Computed values

r²SCAN+rVV10 predicts that orthorhombic IrCo₂Al₃ intermetallic in Cmmm has a volume of the conventional unit cell (Z = 2) of 144.1 Å³ and a volume per atom of 12.00 Å³.

DFT (PBEsol) gives Ca3SnN in Pm-3m a volume of the conventional unit cell (Z = 1) of 113.5 Å³.

DFT (r2SCAN) gives monoclinic potassium sodium cerium oxide K₂Na₂CeO₄ in C2/m a volume of the conventional unit cell of 320.4 Å³ and a number of formula units Z of 2.

DFT (PBEsol) gives HoAgZn2 in Fm-3m a volume of the conventional unit cell of 279.4 Å³, a number of atoms in the cell of 16 and a volume per atom of 17.46 Å³.

DFT (r2SCAN) gives orthorhombic Fe₆Ga₄Ge₃Si₅ in Amm2 a volume of the conventional unit cell of 458.1 Å³, a number of formula units Z of 2 and a volume per atom of 12.72 Å³.

DFT (r2SCAN) gives thiogallate-type Al₂CdSe₄ a volume of the conventional unit cell of 365.0 Å³ and a number of atoms in the cell of 14.

DFT (PBEsol) predicts that RhPt3 in P4/mmm has a volume of the conventional unit cell of 58.56 Å³, a number of atoms in the cell of 4 and a volume per atom of 14.64 Å³.

hybrid DFT (HSE06) gives cubic AgBaO₆RuTi in F-43m a volume of the conventional unit cell of 478.4 Å³, a number of atoms in the cell of 40 and a volume per atom of 11.96 Å³.

HISS+SOC predicts that monoclinic CaYZn intermetallic in Cm has a volume of the conventional unit cell of 173.8 Å³ and a number of formula units Z of 2.

hybrid DFT (HSE06) gives orthorhombic sodium lanthanum technetium oxide NaLaTc₂O₆ in Pmn2₁ a volume of the conventional unit cell of 236.6 Å³, a number of atoms in the cell of 20 and a volume per atom of 11.83 Å³.

MS1 gives tetragonal Zr₂TiAg intermetallic in P4/mmm a volume of the conventional unit cell (Z = 1) of 80.16 Å³.

DFT (PBEsol) predicts that Ca2ScVO6 in I4/m has a volume of the conventional unit cell of 226.8 Å³ and a number of atoms in the cell of 20.